Simulation summary

crystal  symmetry  theory  result
Ag2MnTlF7  Imma  PBE+U  cell volume 710.2 Å³; number of atoms in the cell 44; volume per atom 16.14 Å³
tetragonal CsBaBi  P4/nmm  hybrid DFT (HSE06)  cell volume (Z = 2) 335.3 Å³; volume per atom 55.89 Å³
ThPd5  Cmmm  DFT (r2SCAN)  cell volume 207.2 Å³; number of atoms in the cell 12
tetragonal CaLa2Nb2O9  I4/mmm  DFT (PBEsol)  cell volume 380.3 Å³; number of atoms in the cell 28; volume per atom 13.58 Å³
triclinic Cd3Sb2O8  P-1  DFT (r2SCAN)  cell volume (26 atoms) 337.7 Å³
tetragonal CoAl2Se4  I-42m  r²SCAN+rVV10  cell volume 327.7 Å³; number of atoms in the cell 14
Dy2Ti3O9  Pnma  DFT (r2SCAN)  cell volume (Z = 4) 665.8 Å³
orthorhombic U2TiC2  Cmcm  DFT (r2SCAN)  cell volume 273.0 Å³; number of atoms in the cell 20; volume per atom 13.65 Å³
orthorhombic Pd4GeSi  Pmc21  SevenNet-l3i5 (machine-learned potential)  cell volume 180.4 Å³; number of formula units Z 2
CuHgO2  P3m1  PBE+D3(BJ)  cell volume (4 atoms) 56.44 Å³; volume per atom 14.11 Å³
tetragonal B5H9  I4mm  r²SCAN+rVV10  cell volume (Z = 2) 255.1 Å³
Ca2CuZn  R3m  optPBE-vdW  cell volume (hexagonal axes, Z = 3) 336.2 Å³
W3TeI4  P-1  r²SCAN+D4  cell volume (Z = 2) 496.6 Å³; volume per atom 31.04 Å³
rhombohedral KRhSe2  R-3m  vdW-DF3-opt2  cell volume (hexagonal axes, Z = 3) 270.8 Å³; volume per atom 22.57 Å³
Ta3NbSe8  R-3m  rVV10  cell volume (hexagonal axes) 835.7 Å³; number of atoms in the cell 36
monoclinic Ba2Ca2Ni3C5  C2/m  DFT (r2SCAN)  cell volume 431.0 Å³; number of formula units Z 2